Computed values

[r²SCAN+rVV10] C16H24AgKN4O12 (I4/m): conventional cell volume (116 atoms) = 1053 Å³
[r2SCAN] In3Au3Nd (Pmmn): unit cell volume = 317.2 Å³, number of atoms in the cell = 14
[r2SCAN] Ca2Pd3PtSn4 (P-4m2): unit cell volume (10 atoms) = 223.0 Å³
[r²SCAN+rVV10] CsSbSe2 (P21/c): unit cell volume = 562.7 Å³, number of formula units Z = 4, volume per atom = 35.17 Å³